First-principles data

[DFT-PBEsol] zirconium tantalum germanide (ZrTaGe2) (space group P4/mmm, #123): electron-phonon resistivity at 300 K = 49 μΩ cm
[DFT-PBEsol] BaCd (space group Pm-3m): electron-phonon resistivity at 300 K = 23 μΩ cm